DFT results

monoclinic MnCd2SbO6 (C2/m, #12) was studied in r2SCAN+U shifted to the HSE06 gap, where its refractive index at 589 nm (at 60° from a) equals 2.08, its refractive index at 589 nm (along b) equals 2.21 and its refractive index at 589 nm (at 28° from c) equals 2.28.

Within r2SCAN+rVV10 shifted to the HSE06 gap, triclinic (C6H4O2)(C6I2F4) (P-1, #2) is found to have a refractive index at 589 nm (at 46° from b) of 1.81, a refractive index at 589 nm (at 30° from a) of 1.82 and a refractive index at 589 nm (at 37° from c) of 2.95.

AcAlH6 (R-3m) was studied in r2SCAN shifted to the HSE06 gap, where its refractive index at 589 nm (across c) equals 2.21 and its refractive index at 589 nm (along c) equals 2.25.

Aurivillius-phase barium bismuth tantalate (I4/mmm, #139) was studied in r2SCAN shifted to the HSE06 gap, where its refractive index at 589 nm (across c) equals 2.35 and its refractive index at 589 nm (along c) equals 2.30.

monoclinic USm2Sr3N6 (C2/m, #12) was studied in r2SCAN shifted to the HSE06 gap, where its refractive index at 589 nm (perpendicular to the ab plane) equals 2.90, its refractive index at 589 nm (along a) equals 3.10 and its refractive index at 589 nm (along b) equals 3.12.

Within r2SCAN+rVV10 shifted to the HSE06 gap, monoclinic C18H12N2S2 (C2, #5) is found to have a refractive index at 589 nm (at 53° from a) of 1.87, a refractive index at 589 nm (along b) of 2.00 and a refractive index at 589 nm (at 28° from c) of 2.03.

triclinic Cu2CeNaCl8 (P-1, #2) was studied in r2SCAN+U shifted to the HSE06 gap, where its refractive index at 589 nm (at 52° from a) equals 1.06, its refractive index at 589 nm (at 43° from a) equals 1.71 and its refractive index at 589 nm (at 34° from c) equals 2.02.

Within r2SCAN+rVV10 shifted to the HSE06 gap, trigonal Fr3Sb2Br9 (P-3m1, #164) is found to have a refractive index at 589 nm (across c) of 2.43 and a refractive index at 589 nm (along c) of 2.44.

rhombohedral Tb3Rb3TeS8 (R-3m, #166) was studied in r2SCAN+rVV10 shifted to the HSE06 gap, where its refractive index at 589 nm (across c) equals 2.84 and its refractive index at 589 nm (along c) equals 2.41.

Within r2SCAN shifted to the HSE06 gap, tetragonal TcNbO4 (I41md, #109) is found to have a refractive index at 589 nm (across c) of 3.96 and a refractive index at 589 nm (along c) of 3.60.

Within r2SCAN+U+rVV10 shifted to the HSE06 gap, MnPdCl6 (P-31m) is found to have a refractive index at 589 nm (across c) of 2.34 and a refractive index at 589 nm (along c) of 2.28.

orthorhombic SrTl2LiBr5 (Cmc21, #36) was studied in r2SCAN+rVV10 shifted to the HSE06 gap, where its refractive index at 589 nm (along a) equals 2.10, its refractive index at 589 nm (along b) equals 2.05 and its refractive index at 589 nm (along c) equals 2.03.